Simulation summary

Task: estimate the HSE06 + spin-orbit coupling result for ZrGeTe4 (space group Cmc2_1).
Answer: undoped a-axis Seebeck coefficient at 300 K -225 μV/K, undoped a-axis Seebeck coefficient at 600 K -171 μV/K, undoped a-axis Seebeck coefficient at 900 K -92 μV/K, undoped b-axis Seebeck coefficient at 300 K -224 μV/K, undoped b-axis Seebeck coefficient at 600 K -99 μV/K and undoped b-axis Seebeck coefficient at 900 K -58 μV/K

Task: estimate the r²SCAN+rVV10 result for HgInIBr4 (space group C2/m).
Answer: absolute value of eQV_zz/h at the iodine nucleus 1003 MHz and highest pure quadrupole resonance frequency of iodine 271 MHz

Q: What does r2SCAN give for Zr6CN5 (space group C2/m)?
A: The interband ε_2 at 0.5 eV is 171, the interband ε_2 at 0.75 eV is 34, the interband ε_2 at 1 eV is 11, the interband ε_2 at 1.25 eV is 5.3, the interband ε_2 at 1.5 eV is 2.9 and the interband ε_2 at 2 eV is 1.2.

Task: estimate the LDA+U result for SrBiFeSnO6 (space group R3) (remark: not the ground state).
Answer: net spin moment 0.50 μ_B/atom

Q: What does HSE06+BSE give for Sr2Hf2ZrO8 (space group C2/m)?
A: The ground-state direct-exciton binding energy is 0.979 eV, the spectral position of the lowest-energy bright exciton is 4.994 eV and the refractive index at 589 nm including excitonic effects is 2.006.

Q: What does r2SCAN give for HfFeSb (space group F-43m)?
A: The net spin moment is 0.33 μ_B/atom.

Experimentally, unstrained La2O3 (P-3m1) has a band gap of 6.0 eV (indirect, approximate).
Q: What does WC give for hexagonal La2O3 (uniaxial strain ∥ [11-20]: -2%)?
A: The calculated energy gap is 3.66 eV.

Task: estimate the r²SCAN with HSE06 band edges result for S(O) in coesite (SiO2) (8f site at (0.21, 0.46, 0.98)) (remark: further charges may be stable).
Answer: zero-phonon transition energy for electron capture by the q = +1 defect 5.99 eV, Franck-Condon shift d_FC for capture of an electron by a center of charge +1 1.24 eV, average phonon energy ⟨ħω⟩ for electron trapping at a defect of charge +1 81 meV, lower-bound Huang-Rhys factor for capture of an electron by the defect with charge +1 15.3 and free-to-bound emission peak (radiative electron capture, initial q = +1) 4.75 eV

Task: estimate the G₀W₀@r²SCAN result for Mg3Nb6O11 (space group P-3m1) (start: r²SCAN).
Answer: G0W0-corrected r2SCAN minimum direct band gap 1.66 eV and offset of the smallest direct gap above the band gap in G0W0 starting from r2SCAN 0.44 eV

Task: estimate the r²SCAN shifted to the HSE06 gap + spin-orbit coupling result for Na2BiAsTe4 (space group P2/m).
Answer: refractive index in the long-wavelength limit 4.11, optical dielectric constant 16.9, n(589 nm) 5.14, optical anisotropy Δn in the long-wavelength limit 0.787, Δn(589 nm) 0.688 and photon energy hν at the 1 per micron onset of direct absorption 1.16 eV

Task: estimate the r2SCAN result for Mo3Ru4Co (space group Cmm2).
Answer: unit-cell edge length a 5.385 Å, length of lattice vector b 7.615 Å, lattice constant c 5.449 Å, calculated density 11.16 g/cm3 and mean nearest-neighbour distance 2.602 Å

Task: estimate the r²SCAN+rVV10 result for Rb2Zn2AsP (space group P-6m2).
Answer: V/N 26.7 Å³ per atom

Q: What does r²SCAN with HSE06 band edges give for Br(S) in K2ZnSb(SH)S3 (space group P-1) (Wyckoff 2i, at 0.01 0.8 0.29 in direct coordinates)?
A: The luminescence band width at 300 K for capture of a hole by the defect with charge 0 is 0.53 eV.

Q: What does HISS give for LaPd2Si (space group R-3m)?
A: The bulk elastic modulus is 106 GPa.

Task: estimate the r2SCAN result for ScRu4Ga3 (space group Pmmm).
Answer: ΔE_f -0.43 eV/atom

Q: What does HSE06 give for SrMg2Hf2O7 (space group I4/mmm)?
A: The calculated energy gap is 5.32 eV.

Q: What does strained cells' levels (r²SCAN, without spin-orbit coupling) give for SiAsS (space group P-1)?
A: The hole deformation potential is 3.1 eV.

Q: What does r2SCAN give for Sr3CaPu2N6 (space group C2/m)?
A: The hull distance is 0.0 meV atom⁻¹, the cohesive energy is 4.75 eV/atom, the calculated density is 7.38 g/cm3 and the formation energy with SOC is -1.244 eV/atom.

Q: What does r²SCAN + spin-orbit coupling give for Ni3Pt7Cu2 (space group Fmmm)?
A: The MAE per unit volume is 1.59 MJ/m³, the E_MAE is 0.54 meV per magnetic atom, the anisotropy field B_a is 13 T, the magnetic hardness parameter is 4.48, the upper limit of the energy product is 20 kJ/m³ and the spin-only magnetisation is 0.32 T.

Q: What does HSE06 + spin-orbit coupling give for holes in the valence band of BaGaSbO5 (space group C2/c)?
A: The peak thermoelectric power factor per relaxation time at 300 K is 12 ×10¹⁰ W/(m K² s), the peak thermoelectric power factor per relaxation time at 600 K is 17 ×10¹⁰ W/(m K² s) and the peak thermoelectric power factor per relaxation time at 900 K is 18 ×10¹⁰ W/(m K² s).

Q: What does r²SCAN with HSE06 band edges give for Sc(Mg) in α-MgSO4 (optimal growth conditions for forming the defect)?
A: The formation energy (E_F = E_g/2) is 1.43 eV.

Task: estimate the r2SCAN result for Nb3CuAu2Zn6 (space group Cmmm) (uniaxial strain ∥ [010]: -1.2%).
Answer: longest Cu–X distance (X = first-shell neighbor) 2.772 Å and average transverse strain 0.511 %

Task: estimate the HSE06 result for Pb4C3Ge (space group I-42m).
Answer: calculated energy gap 0.00 eV

Q: What does r2SCAN give for ScVFe2 (space group P4/mmm)?
A: The electric field gradient V_zz at Sc is -1.25 ×10²¹ V/m², the scandium electric field gradient (EFG) asymmetry parameter is 0.00, the absolute value of eQV_zz/h at the scandium nucleus is 6.66 MHz, the highest pure quadrupole resonance frequency of scandium is 1.43 MHz, the electric field gradient V_zz at V is 0.08 ×10²¹ V/m² and the vanadium electric field gradient (EFG) asymmetry parameter is 0.00.

Task: estimate the r²SCAN+rVV10 result for C14H12O3 (space group P-1).
Answer: hull distance 186 meV atom⁻¹, cohesive energy 5.20 eV/atom and calculated density 1.43 g/cm3

Q: What does r2SCAN give for BaCaGa4O8 (space group Imm2)?
A: The Ba 5p orbital occupancy per atom is 5.9, the occupied Ba 5p band center relative to the valence band maximum is -10.22 eV, the Ga 4s orbital occupancy per atom is 0.5, the occupied Ga 4s band center relative to the valence band maximum is -4.95 eV, the Ga 4p orbital occupancy per atom is 0.8 and the occupied Ga 4p band center relative to the valence band maximum is -2.90 eV.

Q: What does r2SCAN give for SrBiO2Br (space group Cmcm)?
A: The absolute value of eQV_zz/h at the bismuth nucleus is 379 MHz, the highest pure quadrupole resonance frequency of bismuth is 62.6 MHz, the electric field gradient V_zz at O is 5.52 ×10²¹ V/m², the oxygen electric field gradient (EFG) asymmetry parameter is 0.82, the absolute value of eQV_zz/h at the oxygen nucleus is 3.42 MHz and the highest pure quadrupole resonance frequency of oxygen is 0.931 MHz.

Q: What does LDA give for Al2BPAs2 (space group P3m1) (at 6 GPa)?
A: The calculated smallest valence-to-conduction band gap at the same k-point is 0.527 eV.

Task: estimate the PBEsol result for Zr2ZnAgIn2 (space group P-6m2) (remark: doubtful: the cell and its end members may not have kept one structure).
Answer: formation energy referenced to the P63/mmc phases of ZrAgIn and ZrZnIn 7.101 meV atom⁻¹

Task: estimate the r2SCAN result for Na3Ag (space group Pmmn).
Answer: shear modulus μ 5 GPa and Young's modulus 14 GPa

Q: What does r²SCAN+rVV10 give for K2CuAuI6 (space group I4/mmm)?
A: The V/N is 37.5 Å³ per atom.

Q: What does r2SCAN give for BaSc(BO3)2 (space group C2/c)?
A: The electron effective mass for density of states calculations is 1.4 m_0, the conduction band effective density of states N_c at 300 K is 4.1e+19 per cm³, the energy separation to the next conduction band of the same spin is 0.07 eV, the effective hole mass is 5.4 m_0, the effective hole mass for density of states calculations is 3.3 m_0 and the effective density of states for holes at T = 300 K is 1.5e+20 per cm³.